Zr9Pt11 [I4/m]; r2SCAN meta-GGA; reflectivity for light of wavelength 450 nm: 45 %; reflectivity for light of wavelength 550 nm: 46 %; reflectivity for light of wavelength 633 nm: 51 %; reflectivity for light of wavelength 650 nm: 51 %
YNiZn4 [Cmcm]; r2SCAN meta-GGA; theoretical density: 6.92 g/cm3; E_coh per atom: 2.74 eV atom⁻¹; DOS(E_F): 0.576 per eV per atom
SrWON2 [P3_1]; HSE06 hybrid DFT; theoretical energy gap: 1.83 eV
Cs2MnBr4 [I4/mmm]; HISS (remark: not the ground state; without LO-TO splitting); highest phonon wavenumber at q = 0 (without LO–TO splitting): 165 cm^-1
ScInSn2 [P4/mmm]; r2SCAN meta-GGA; density of states at the Fermi energy: 0.53 per eV per atom
Na2NiH6 [Fm-3m], reaction: emptying_H2; the RPA on a reaction (on r2SCAN's orbitals); average H2 desorption energy for complete release (RPA): 0.50 eV per molecule
Co8In [I4/mmm]; r2SCAN meta-GGA; reflectivity for light of wavelength 450 nm: 55 %; reflectivity for light of wavelength 550 nm: 68 %; reflectivity for light of wavelength 633 nm: 68 %; reflectivity for light of wavelength 650 nm: 68 %
Fe6OF11 [Amm2]; r2SCAN+U; saturation magnetic polarisation J_s: 0.054 T
ScSb3S6 (10-11) surface [R-3]; r2SCAN+rVV10; surface energy: 0.38 J m-2
PbSCl [C2/m]; r2SCAN+rVV10; Cl-site V_zz: 2.96 ×10²¹ V/m²; Cl quadrupolar asymmetry parameter η_Q: 0.97; absolute value of the nuclear quadrupole coupling constant of chlorine: 5.85 MHz; highest nuclear quadrupole resonance frequency of chlorine: 3.35 MHz
tetragonal TiH2(101)/tetragonal ZnGeP2(101) interface; r2SCAN+rVV10; minimum distance across the interface d_min: 1.88 Å; interfacial dipole: -0.316 eV
Sr2CaLaIr [P4/mmm]; r2SCAN meta-GGA; density of states at the Fermi energy: 0.70 per eV per atom
Ba2PtGe [P2_1/m]; r2SCAN meta-GGA; L* value: 70; CIELAB a*: -2; colour coordinate b*: 1; chroma in the CIE L*a*b* colour space: 2
Pb [Im-3m], +1% uniaxial strain along [001], other dimensions held; DFT (PBEsol); density of electronic states g(E) within roughly 0.2 eV on either side of the Fermi level: 0.576 states/eV per atom; Fermi velocity averaged over the Fermi surface: 13.40 10⁵ m/s; energy difference ΔE with respect to the unstrained lattice: 0.096 meV per atom; axial stress under uniaxial loading (tensile positive): 0.219 GPa
BaCrF5 [P212121]; HSE06 hybrid DFT; max. abs. magnetic moment per Cr atom (within atomic spheres): 2.40 μ_B
AgCuZnF6 [P-31c]; r2SCAN meta-GGA; net spin moment: 0.00 μ_B/atom
BaCaAg2As2 [P-3m1], (01-12) surface, ending in Ag over As, from the bulk band edges; r2SCAN+rVV10; CBM depth below vacuum: 2.59 eV
YAl2Ge2 [P-3m1]; r2SCAN meta-GGA; mean Bader basin volume V_Bader of Y: 16.6 Å3; mean Bader basin volume V_Bader of Al: 9.1 Å3; mean Bader basin volume V_Bader of Ge: 34.3 Å3
ZnIn2TiO6 [R3], -1.5% uniaxial strain parallel to [0001]; r2SCANh; theoretical minimum direct band gap: 4.029 eV
ScTaIr2Sb2 [Pmn21]; r2SCAN meta-GGA; formation energy from the elements: -0.91 eV atom⁻¹
92HfO2–8SiO2 glass (mol%); r2SCAN+rVV10 (remark: a learned potential made the glass); mass per unit volume: 8.83 g/cm3
SnSe2 on HfNI; r2SCAN+rVV10 with HSE06 band edges; conduction band offset E_c(SnSe2) − E_c(HfNI): -1.19 eV
Pb4SnSe2Te3 [R-3m], under biaxial strain of +1.5% in the (0001) plane; DFT (PBEsol); energy difference ΔE with respect to the unstrained lattice: 2.765 meV per atom; mean in-plane stress σ_∥ (positive = tensile): 0.958 GPa
KNa2H3 [P-3m1]; r2SCAN meta-GGA; absolute value of the nuclear quadrupole coupling constant of sodium: 0.734 MHz; highest nuclear quadrupole resonance frequency of sodium: 0.367 MHz